Simulation summary

crystal, space group, theory, result
YAlGe, Cmcm, r2SCAN, spin polarization P of the electric current (P < 0 for minority spin) 0.0 %
ScCrC2, P63/mmc, r2SCAN+rVV10, "spin polarization P of the electric current (P < 0 for minority spin) 0.0 %; Fermi velocity (RMS average) 3.61 10⁵ m/s; lowest Drude plasma frequency in any crystal direction 2.87 eV; ρλ 15.4 10⁻¹⁶ Ω m²; ρλ figure of merit along the optimum axis 13.2 10⁻¹⁶ Ω m²; resistivity × electron MFP, worst axis 23.5 10⁻¹⁶ Ω m²"
Nb2Al, P-3m1, r2SCAN, spin polarization P of the electric current (P < 0 for minority spin) 0.0 %
CaMnNiGe2, P4/nmm, r2SCAN, "spin polarization P of the electric current (P < 0 for minority spin) 0.0 %; lowest Drude plasma frequency in any crystal direction 2.33 eV; largest principal value of the plasma frequency tensor 3.70 eV; ρλ 19.4 10⁻¹⁶ Ω m²; ρλ figure of merit along the optimum axis 15.6 10⁻¹⁶ Ω m²; resistivity × electron MFP, worst axis 37.0 10⁻¹⁶ Ω m²"
γ′-Fe4N, Pm-3m, r2SCAN, spin polarization P of the electric current (P < 0 for minority spin) 29 %
NaSr2Sn3, Cmcm, r2SCAN+rVV10, "spin polarization P of the electric current (P < 0 for minority spin) 0.0 %; Fermi velocity (RMS average) 5.69 10⁵ m/s; lowest Drude plasma frequency in any crystal direction 0.76 eV; ρλ 50.5 10⁻¹⁶ Ω m²; ρλ figure of merit along the optimum axis 22.1 10⁻¹⁶ Ω m²; resistivity × electron MFP, worst axis 483.3 10⁻¹⁶ Ω m²"
La2Pt2In, P4/mbm, r2SCAN, "spin polarization P of the electric current (P < 0 for minority spin) 0.0 %; lowest Drude plasma frequency in any crystal direction 3.60 eV; largest principal value of the plasma frequency tensor 4.07 eV; ρλ 17.2 10⁻¹⁶ Ω m²; ρλ figure of merit along the optimum axis 16.2 10⁻¹⁶ Ω m²; resistivity × electron MFP, worst axis 17.8 10⁻¹⁶ Ω m²"
Y5Pt3, P63/mcm, r2SCAN, "spin polarization P of the electric current (P < 0 for minority spin) 0.0 %; lowest Drude plasma frequency in any crystal direction 2.04 eV; largest principal value of the plasma frequency tensor 3.15 eV; ρλ 20.9 10⁻¹⁶ Ω m²; ρλ figure of merit along the optimum axis 13.1 10⁻¹⁶ Ω m²; resistivity × electron MFP, worst axis 29.6 10⁻¹⁶ Ω m²"
TaTc, Pm-3m, r2SCAN, "spin polarization P of the electric current (P < 0 for minority spin) 0.0 %; lowest Drude plasma frequency in any crystal direction 5.41 eV; largest principal value of the plasma frequency tensor 5.41 eV; ρλ 15.4 10⁻¹⁶ Ω m²; ρλ figure of merit along the optimum axis 15.4 10⁻¹⁶ Ω m²; resistivity × electron MFP, worst axis 15.4 10⁻¹⁶ Ω m²"
Sr4AlSi7, R3, r2SCAN, "spin polarization P of the electric current (P < 0 for minority spin) 0.0 %; lowest Drude plasma frequency in any crystal direction 1.82 eV; largest principal value of the plasma frequency tensor 2.04 eV; ρλ 55.9 10⁻¹⁶ Ω m²; ρλ figure of merit along the optimum axis 51.6 10⁻¹⁶ Ω m²; resistivity × electron MFP, worst axis 67.3 10⁻¹⁶ Ω m²"
YBCO (Ba2YCu3O7), -, PBEsol, spin polarization P of the electric current (P < 0 for minority spin) 0.0 %
Nb3Al2C, P4132, r2SCAN, "spin polarization P of the electric current (P < 0 for minority spin) 0.0 %; lowest Drude plasma frequency in any crystal direction 2.13 eV; largest principal value of the plasma frequency tensor 2.13 eV; ρλ 34.5 10⁻¹⁶ Ω m²; ρλ figure of merit along the optimum axis 34.5 10⁻¹⁶ Ω m²; resistivity × electron MFP, worst axis 34.5 10⁻¹⁶ Ω m²"
Nb2Te, P4/mmm, r2SCAN+D4, spin polarization P of the electric current (P < 0 for minority spin) 0.0 %; Fermi velocity (RMS average) 3.58 10⁵ m/s; lowest Drude plasma frequency in any crystal direction 0.78 eV; largest principal value of the plasma frequency tensor 4.29 eV; ρλ 16.7 10⁻¹⁶ Ω m²; ρλ figure of merit along the optimum axis 11.4 10⁻¹⁶ Ω m²
Fe2IrZn, P4/mmm, r2SCAN, "spin polarization P of the electric current (P < 0 for minority spin) 0.0 %; lowest Drude plasma frequency in any crystal direction 1.32 eV; largest principal value of the plasma frequency tensor 1.33 eV; ρλ 72.4 10⁻¹⁶ Ω m²; ρλ figure of merit along the optimum axis 68.8 10⁻¹⁶ Ω m²; resistivity × electron MFP, worst axis 80.7 10⁻¹⁶ Ω m²"
K3Pd3H7, Pmmm, r2SCAN+rVV10, spin polarization P of the electric current (P < 0 for minority spin) 0.0 %; Fermi velocity (RMS average) 10.18 10⁵ m/s; lowest Drude plasma frequency in any crystal direction 0.17 eV; ρλ 25.9 10⁻¹⁶ Ω m²; ρλ figure of merit along the optimum axis 14.8 10⁻¹⁶ Ω m²; largest principal value of the plasma frequency tensor 5.89 eV
NbPdSi, Pnma, r2SCAN, "spin polarization P of the electric current (P < 0 for minority spin) 0.0 %; lowest Drude plasma frequency in any crystal direction 2.61 eV; largest principal value of the plasma frequency tensor 2.93 eV; ρλ 19.2 10⁻¹⁶ Ω m²; ρλ figure of merit along the optimum axis 17.3 10⁻¹⁶ Ω m²; resistivity × electron MFP, worst axis 21.7 10⁻¹⁶ Ω m²"
BaMgGa3, I-4m2, r2SCAN, "spin polarization P of the electric current (P < 0 for minority spin) 0.0 %; lowest Drude plasma frequency in any crystal direction 3.23 eV; largest principal value of the plasma frequency tensor 4.41 eV; ρλ 20.4 10⁻¹⁶ Ω m²; ρλ figure of merit along the optimum axis 18.3 10⁻¹⁶ Ω m²; resistivity × electron MFP, worst axis 26.3 10⁻¹⁶ Ω m²"
LaNiSn, Pnma, r2SCAN, "spin polarization P of the electric current (P < 0 for minority spin) 0.0 %; lowest Drude plasma frequency in any crystal direction 2.18 eV; largest principal value of the plasma frequency tensor 2.85 eV; ρλ 23.0 10⁻¹⁶ Ω m²; ρλ figure of merit along the optimum axis 18.8 10⁻¹⁶ Ω m²; resistivity × electron MFP, worst axis 31.7 10⁻¹⁶ Ω m²"
Zr5Rh3, P63/mcm, r2SCAN, "spin polarization P of the electric current (P < 0 for minority spin) 0.0 %; lowest Drude plasma frequency in any crystal direction 2.13 eV; largest principal value of the plasma frequency tensor 3.71 eV; ρλ 18.3 10⁻¹⁶ Ω m²; ρλ figure of merit along the optimum axis 11.4 10⁻¹⁶ Ω m²; resistivity × electron MFP, worst axis 26.3 10⁻¹⁶ Ω m²"
CeBeB, P-62m, r2SCAN, spin polarization P of the electric current (P < 0 for minority spin) 0.0 %
CrB-type CaSi, -, r2SCAN, spin polarization P of the electric current (P < 0 for minority spin) 0.0 %